{"formula": "tetragonal Zn2MnGe", "sg": "P4/mmm, tetragonal", "xc": "DFT-r2SCAN", "E_above_hull [meV atom⁻¹]": 57, "cohesive energy Ec [eV per atom]": 2.55, "N(EF) [per eV per atom]": 0.20, "band-structure Sommerfeld coefficient γ_band [mJ/(mol K²)]": 1.84, "density [g/cc]": 7.34}